First-principles data

Task: estimate the DFT (r2SCAN) result for MgPdAu [Cmcm].
Answer: compression modulus 119 GPa

Q: What does r2SCAN+U give for pyroxene CaCoGe2O6?
A: The compression modulus is 109 GPa.

Task: estimate the DFT (r2SCAN) result for Co6LaY2 [P6/mmm].
Answer: compression modulus 98 GPa

Task: estimate the DFT (r2SCAN) result for wurtzite-derived Mg2N3P.
Answer: compression modulus 162 GPa